Computed values

crystal; space group; case; method; conduction band minimum below the vacuum level [eV]
Ga2AlSb3; P63mc; (10-10) surface, 7.5 Å film; HISS+SOC; 3.88
(01-12) K₂SrNb₆Cl₁₈ surface; R-3, #148; top layer K, then 2 Cl, from the bulk band edges; r²SCAN; 3.62
(1 0 1) Ba₂CuWO₆ surface; I4/mmm, #139; top layer a half-occupied layer of Cu, then BaO₂, from the bulk band edges; HSE; 1.89
(1 0 -1) CuPt₂S₄ surface; P2/m, #10; top layer Cu, then 2 S, from the bulk band edges; HSE; 5.21
(1 0 0) Ga₅P₄Sb surface; I-4, #82; 13.2 Å thick film; HSE; 3.32
Ag2HgSnS4; Pmn21; (010) surface, ending in Ag2S2 over S, from the bulk band edges; HSE; 5.00
(1 0 0) orthorhombic iron diselenide surface; -; top layer Se, then Fe, from the bulk band edges; HSE; 4.43
gamma-palladium(II) chloride; -; freestanding sheet, 2-layer slab; HSE; 5.38